DFT results

rubidium yttrium indium iodide RbYIn2I6 (space group R3, #146) | SevenNet-l3i5 (machine-learned potential) (remark: doubtful: it relaxed to a cell whose proportions differ from the given one's by over 8%) | elastic tensor component C44: 3.74 GPa | Hill-averaged Poisson ratio: 0.330 | isotropic aggregate V_P: 1.464 km/s | polycrystalline shear wave velocity: 0.737 km/s | elastic Debye temperature θ_D: 64.51 K
CuGa3As2Se2 (space group P-4m2, #115) | PBEsol | elastic tensor component C44: 45.26 GPa | Hill-averaged Poisson ratio: 0.284 | isotropic aggregate V_P: 4.597 km/s | polycrystalline shear wave velocity: 2.525 km/s | elastic Debye temperature θ_D: 298.6 K
ReCu2Zn intermetallic (space group P4/mmm, #123) | MACE-MPA-0 (machine-learned potential) | elastic tensor component C44: 93.58 GPa | maximum zone-centre vibrational frequency of the computational cell: 217.3 1/cm | Hill-averaged Poisson ratio: 0.362 | isotropic aggregate V_P: 4.710 km/s | polycrystalline shear wave velocity: 2.193 km/s | elastic Debye temperature θ_D: 311.6 K
francium potassium chloride FrKCl2 (space group R-3m, #166) | PET-MAD-S 1.6 (machine-learned potential) | elastic tensor component C44: 9.46 GPa | Hill-averaged Poisson ratio: 0.292 | isotropic aggregate V_P: 2.597 km/s | polycrystalline shear wave velocity: 1.407 km/s | elastic Debye temperature θ_D: 138.7 K
MgSr2Al7 (space group P-4m2) | PBEsol | elastic tensor component C44: 41.60 GPa | Hill-averaged Poisson ratio: 0.213 | isotropic aggregate V_P: 6.058 km/s | polycrystalline shear wave velocity: 3.660 km/s | elastic Debye temperature θ_D: 427.7 K
lanthanum manganese oxide LaMn2O6 (space group P-31m, #162) | SevenNet-0 (machine-learned potential) | elastic tensor component C44: 42.52 GPa | Hill-averaged Poisson ratio: 0.339 | isotropic aggregate V_P: 5.938 km/s | polycrystalline shear wave velocity: 2.934 km/s | elastic Debye temperature θ_D: 421.2 K
Ti4Nb3 intermetallic (space group R-3m, #166) | PET-OMAD-S (machine-learned potential) (remark: doubtful: it relaxed to a cell whose proportions differ from the given one's by over 8%) | elastic tensor component C44: 4.27 GPa | Hill-averaged Poisson ratio: 0.465 | isotropic aggregate V_P: 4.359 km/s | polycrystalline shear wave velocity: 1.119 km/s | elastic Debye temperature θ_D: 148.6 K
CaZr2Ir2 intermetallic (space group I4/mmm, #139) | PET-OMAD-S (machine-learned potential) | elastic tensor component C44: 26.30 GPa | Hill-averaged Poisson ratio: 0.371 | isotropic aggregate V_P: 4.287 km/s | polycrystalline shear wave velocity: 1.939 km/s | elastic Debye temperature θ_D: 232.7 K
magnesium mercury lead phosphide MgHgPb2P4 (space group I-4, #82) | PBEsol | elastic tensor component C44: 31.90 GPa | maximum zone-centre vibrational frequency of the computational cell: 352.7 1/cm | Hill-averaged Poisson ratio: 0.317 | isotropic aggregate V_P: 3.787 km/s | polycrystalline shear wave velocity: 1.960 km/s | elastic Debye temperature θ_D: 219.5 K
NaMgZnBO3Br2 (space group R3) | SevenNet-l3i5 (machine-learned potential) | elastic tensor component C44: 5.44 GPa | Hill-averaged Poisson ratio: 0.317 | isotropic aggregate V_P: 3.998 km/s | polycrystalline shear wave velocity: 2.071 km/s | elastic Debye temperature θ_D: 246.4 K
iridium gallium oxide IrGaO4 (space group I41md, #109) | SevenNet-l3i5 (machine-learned potential) | elastic tensor component C44: 91.65 GPa | Hill-averaged Poisson ratio: 0.330 | isotropic aggregate V_P: 6.181 km/s | polycrystalline shear wave velocity: 3.111 km/s | elastic Debye temperature θ_D: 470.9 K
vanadium rhodium silicide V5RhSi2 (space group P-4m2, #115) | PET-OMat-S (machine-learned potential) | elastic tensor component C44: 92.19 GPa | Hill-averaged Poisson ratio: 0.280 | isotropic aggregate V_P: 7.013 km/s | polycrystalline shear wave velocity: 3.876 km/s | elastic Debye temperature θ_D: 545.9 K
magnesium cadmium zinc oxide MgCdZnO3 (space group P3m1, #156) | PET-MAD-S 1.6 (machine-learned potential) | elastic tensor component C44: 20.48 GPa | Hill-averaged Poisson ratio: 0.389 | isotropic aggregate V_P: 5.503 km/s | polycrystalline shear wave velocity: 2.345 km/s | elastic Debye temperature θ_D: 334.1 K
W2TiAl intermetallic (space group P42/mmc, #131) | PET-OMAD-S (machine-learned potential) | elastic tensor component C44: 77.67 GPa | Hill-averaged Poisson ratio: 0.301 | isotropic aggregate V_P: 5.108 km/s | polycrystalline shear wave velocity: 2.727 km/s | elastic Debye temperature θ_D: 365.2 K
indium aluminum arsenide In2AlAs3 (space group P-3m1, #164) | PBEsol | elastic tensor component C44: 39.90 GPa | direction-averaged Drude plasma frequency: 5.970 eV | basal-plane Drude plasma energy ħω_p: 5.865 eV | c-axis Drude plasma frequency: 6.173 eV | mean ρ_0 × λ over crystal directions: 10.91 10⁻¹⁶ Ω m² | product of resistivity and electron mean free path in the ab plane: 11.33 10⁻¹⁶ Ω m²
KTlZn2Bi2 intermetallic (space group P-3m1, #164) | SevenNet-l3i5 (machine-learned potential) | elastic tensor component C44: 5.80 GPa | Hill-averaged Poisson ratio: 0.319 | isotropic aggregate V_P: 1.996 km/s | polycrystalline shear wave velocity: 1.030 km/s | elastic Debye temperature θ_D: 108.3 K